Calculated properties

Co2PdPtNi5 (space group Cm) by HSE06 (remark: doubtful: the cell isn't fully relaxed; another spin order may be lower) → net moment 9.65 μB/formula unit
LuPtSn (space group F-43m) by PBEsol → net magnetisation 0.00 μB per formula unit
SnICl (space group Pnma) by r2SCAN+rVV10 → magnetic moment 0.00 μB/formula unit
Mg(ClO4)2 (magnesium perchlorate) (space group P21/c) by r2SCAN+rVV10 → total magnetic moment per formula unit 0.00 μB
KNa3FeO3 (space group Cmc21) by r2SCAN → total magnetic moment 0.00 μB/formula unit
BaGaH5 (space group Pmn21) by r2SCAN → net moment per formula unit 0.00 μB
FePd3 (space group P4/mmm) by PBEsol → magnetic moment 0.00 μB per formula unit
Fr3MoS4 (space group Pmmn) by r2SCAN+rVV10 → magnetic moment 1.00 μB/formula unit
SrPd (space group Pm-3m) by PBE → total spin moment 0.00 μB/formula unit
Cd4BeTe5 (space group Imm2) by r2SCAN+rVV10 → net magnetic moment 0.00 μB/formula unit
rock-salt manganese sulfide by HSE06 → magnetic moment 0.00 μB/formula unit
YCo2Ge2 (space group I4/mmm) by r2SCAN → total spin moment 0.00 μB per formula unit